Computed values

Crystal & Symmetry & Case & Theory & Result \\
\hline
P$\bar{3}$m1 Co$_2$AlSi$_2$ (0001)/Fm$\bar{3}$m Co$_2$FeAl (111) interface & - & - & r²SCAN+rVV10 & interfacial work of separation 6.27 J/m^2; shortest distance across the interface 2.33 angstrom; ΔΦ (film relative to the substrate) 1.15 eV \\
K$_4$BaV$_2$S$_8$ & #72 & - & r²SCAN+rVV10 shifted to the HSE06 gap & refractive index n (λ → ∞) 2.27; ε$_∞$ 5.15; 589 nm refractive index 2.52; Δn(λ → ∞) 0.070; birefringence at 589 nm 0.082; direct absorption onset at α = 1 μm⁻¹ 2.58 eV \\
Ag$_3$Ge$_5$P$_6$ & #217 & - & r2SCAN & vibrational Helmholtz free energy at 50 K 38 meV per atom; vibrational Helmholtz free energy at 100 K 34 meV per atom; vibrational Helmholtz free energy at 200 K 16 meV per atom; vibrational Helmholtz free energy at 298 K -12 meV per atom; vibrational Helmholtz free energy at 600 K -138 meV per atom; vibrational Helmholtz free energy at 1000 K -365 meV per atom \\
calcite-type GaBO3 & R-3c & temperature: 300 & Boltzmann equation in r²SCAN & Tr(κ$_L$)/3 at room temperature from DFT (r2SCAN) and the Boltzmann transport equation 17.12 W/(m K); worst-direction phonon thermal conductivity k$_{ph}$ at room temperature (Boltzmann transport, r2SCAN) 16.93 W/(m K); r2SCAN Boltzmann-transport lattice thermal conductivity anisotropy (highest/lowest direction) at room temperature 1.03; mean relative phonon linewidth at room temperature (BTE, r2SCAN) 1.09 %; r2SCAN BTE coherent share of κ$_{lat}$ at room temperature 2.10 % \\
AgCuF$_3$ & #12 & - & r2SCAN & Pugh's ductility index (B/G) 4.01; longitudinal wave speed c$_L$ 3.58 km/s; shear-wave speed c$_s$ 1.55 km/s; average sound speed v$_{avg}$ 1.75 km/s; Debye temp. 222 K; amorphous limit of the lattice thermal conductivity 0.68 W/(m K) \\
ordered Si$_{0.5}$Sn$_{0.5}$ & #82 & - & PET-OMAD-S (machine-learned potential) & G$_{Hill}$ 27.32 GPa; VRH-averaged elastic modulus E 70.88 GPa; elastic stiffness coefficient c$_{11}$ 88.05 GPa; elastic stiffness coefficient c$_{12}$ 40.22 GPa; elastic stiffness coefficient c$_{13}$ 45.84 GPa; elastic stiffness coefficient c$_{33}$ 84.71 GPa \\
CsSi(P$_2$O$_7$)F(001) & #4 & O-terminated, with Cs beneath, from the bulk band edges & HSE06 & E$_{vac}$ − E$_{CBM}$ 0.28 eV \\
Nb2Co2Ga & P4/mbm & - & MACE-MPA-0 (machine-learned potential) & average volume per atom 14.5 Å³ per atom \\